First-principles data

[DFT-PBEsol] trigonal Mo2Zn (P-3m1, #164), at the lattice parameters of Mo2Al (remark: doubtful): unscreened plasma frequency along c = 4.540 eV
[DFT-PBEsol] BaCaAu2Ag2 (P-3m1) (remark: doubtful): unscreened plasma frequency along c = 3.062 eV, c-axis resistivity–mean free path product = 37.73 10⁻¹⁶ Ω m²